DFT results

Crystal & Symmetry & Theory & Result \\
\hline
Br4 H2 Nd1 U1 & P-6m2 & r2SCAN+rVV10 & m$_h$* (ab plane) 8.3 mₑ \\
RbK2SbF6 & R3 & r²SCAN & m$_h$* (ab plane) 19 mₑ; hole effective mass along the c axis 9.6 mₑ \\
As2 Mn1 O8 Ra1 & C2/m & r2SCAN+U & effective mass of holes in the b direction 3.6 mₑ; hole band mass in a direction inclined at 4° to [100] 5.9 mₑ; hole effective mass at 4° from the normal to the ab plane 49 mₑ \\
C$_2$H$_4$N$_5$NaO$_6$ & C2/c & r2SCAN+rVV10 & hole effective mass at 8° from the c axis 22 mₑ; hole mass transverse to that direction 14 mₑ \\